Formula; Symmetry; Method; Result
orthorhombic U3BC3; Cmcm; r²SCAN; "density 12.70 g/cm³; cohesive energy 6.84 eV/atom; states at Fermi level 0.77 per eV per atom"
trigonal Cs10Fe2O3Te5; P-3m1; r2SCAN+rVV10; "density 4.02 g/cm³; energy above competing phases 36 meV/atom; cohesive energy 3.28 eV/atom"